Computed values

rubidium carbonate (Rb2CO3) [P2_1/c] was studied in r²SCAN, where its unit cell volume (Z = 4) equals 432.2 Å³. scacchite (MnCl2) [R-3m] was studied in rev-vdW-DF2 (remark: not the ground state), where its volume of the conventional unit cell (hexagonal axes) equals 201.8 Å³ and its number of formula units Z equals 3. rocksalt rubidium iodide was studied in r²SCAN, where its volume of the unit cell (8 atoms) equals 405.2 Å³. Within GFN1-xTB (tight binding), SnSi7 [Fmm2] is found to have a volume of the unit cell of 733.2 Å³, a number of formula units Z of 4 and a volume per atom of 22.91 Å³.